DFT results

## Sr2ThS4 [Pbam]
HSE06 results
calculated VBM–CBM gap: 3.5 eV

## Sn3Se5 [P21/m]
r2SCAN+rVV10 results
mass per unit volume: 5.77 g cm⁻³
energy relative to the most stable decomposition products: 14 meV/atom
cohesive energy: 3.43 eV per atom